Computed values

[r²SCAN] Y2Mn3Al in R-3m, #166: energy above the convex hull = 5 meV per atom, cohesive energy (E_coh) = 3.82 eV per atom, density of states at the Fermi level = 0.77 per eV per atom, band value of the electronic specific heat coefficient = 10.92 mJ/(mol K²), mass density = 5.03 g/cm³
[r2SCAN+rVV10] CdZnSn2As4 in I-4, #82: heat capacity Cv at 50 K = 72.0 J/(mol K), heat capacity Cv at 100 K = 134.4 J/(mol K), heat capacity Cv at 200 K = 178.4 J/(mol K), heat capacity Cv at 298 K = 189.6 J/(mol K), heat capacity Cv at 600 K = 196.8 J/(mol K), heat capacity Cv at 1000 K = 198.4 J/(mol K)
[r2SCAN+rVV10] K3Cu2Br2Cl5 in I4/mmm: energy above the convex hull = 5 meV per atom, cohesive energy (E_coh) = 3.17 eV per atom, density of states at the Fermi level = 0.21 per eV per atom, band value of the electronic specific heat coefficient = 6.0 mJ/(mol K²), mass density = 3.31 g/cm³
[r²SCAN] SrPd4Ge12 in Im-3: energy above the convex hull = 108 meV per atom, cohesive energy (E_coh) = 4.01 eV per atom, density of states at the Fermi level = 0.46 per eV per atom, band value of the electronic specific heat coefficient = 18.4 mJ/(mol K²), mass density = 7.03 g/cm³
[PBEsol+DMFT] AgPd2Bi in P4/mmm, #123: Sommerfeld coefficient γ = 3.108 mJ/(mol K²)
[r2SCAN+rVV10] La8Bi5Te in I-4: energy above the convex hull = 44 meV per atom, cohesive energy (E_coh) = 4.70 eV per atom, density of states at the Fermi level = 0.97 per eV per atom, band value of the electronic specific heat coefficient = 31.9 mJ/(mol K²), mass density = 8.05 g/cm³, formation energy with SOC = -1.175 eV per atom
[r2SCAN+U] SrCrP2O7 in P21/c, #14: heat capacity Cv at 50 K = 31 J/(mol K), heat capacity Cv at 100 K = 80 J/(mol K), heat capacity Cv at 200 K = 143 J/(mol K), heat capacity Cv at 298 K = 182 J/(mol K), heat capacity Cv at 600 K = 238 J/(mol K), heat capacity Cv at 1000 K = 260 J/(mol K)
[r²SCAN] La6Pt4Bi in Cmcm, #63: energy above the convex hull = 30 meV per atom, cohesive energy (E_coh) = 5.57 eV per atom, density of states at the Fermi level = 0.59 per eV per atom, band value of the electronic specific heat coefficient = 15.3 mJ/(mol K²), mass density = 9.07 g/cm³, formation energy with SOC = -1.120 eV per atom
[r2SCAN, harmonic, at constant volume] Ti2ON in R-3m, #166: harmonic heat capacity CV at 298 K (r2SCAN) = 76.0 J/(mol K)
[r²SCAN] Ti4AlC3 in P63/mmc, #194: energy above the convex hull = 0.0 meV per atom, cohesive energy (E_coh) = 6.56 eV per atom, density of states at the Fermi level = 0.23 per eV per atom, band value of the electronic specific heat coefficient = 4.40 mJ/(mol K²), mass density = 4.38 g/cm³
[r²SCAN] Y6Ir2O in P21/c, #14: energy above the convex hull = 28 meV per atom, cohesive energy (E_coh) = 5.87 eV per atom, density of states at the Fermi level = 0.76 per eV per atom, band value of the electronic specific heat coefficient = 16.11 mJ/(mol K²), mass density = 7.31 g/cm³, formation energy with SOC = -1.218 eV per atom
[r2SCAN+rVV10] Th2RuCl2 in R-3m, #166: energy above the convex hull = 0.0 meV per atom, cohesive energy (E_coh) = 5.94 eV per atom, density of states at the Fermi level = 0.21 per eV per atom, band value of the electronic specific heat coefficient = 2.40 mJ/(mol K²), mass density = 7.65 g/cm³, formation energy with SOC = -1.534 eV per atom
[r2SCAN+U] MgFeSiO4 in Pnma: heat capacity Cv at 50 K = 9.8 J/(mol K), heat capacity Cv at 100 K = 41.3 J/(mol K), heat capacity Cv at 200 K = 91.7 J/(mol K), heat capacity Cv at 298 K = 121.1 J/(mol K), heat capacity Cv at 600 K = 156.1 J/(mol K), heat capacity Cv at 1000 K = 167.3 J/(mol K)
[r²SCAN] Y3Co2Si3 in Cmcm: energy above the convex hull = 22 meV per atom, cohesive energy (E_coh) = 5.21 eV per atom, density of states at the Fermi level = 0.32 per eV per atom, band value of the electronic specific heat coefficient = 6.08 mJ/(mol K²), mass density = 5.33 g/cm³
[r²SCAN] Zr3SnS in Pnma, #62: energy above the convex hull = 5 meV per atom, cohesive energy (E_coh) = 5.74 eV per atom, density of states at the Fermi level = 0.41 per eV per atom, band value of the electronic specific heat coefficient = 4.80 mJ/(mol K²), mass density = 6.79 g/cm³, formation energy with SOC = -1.087 eV per atom
[r²SCAN] CrMnIr4Ga2 in P4/mmm, #123: energy above the convex hull = 0.0 meV per atom, cohesive energy (E_coh) = 5.55 eV per atom, density of states at the Fermi level = 0.40 per eV per atom, band value of the electronic specific heat coefficient = 7.52 mJ/(mol K²), mass density = 15.25 g/cm³, formation energy with SOC = -0.420 eV per atom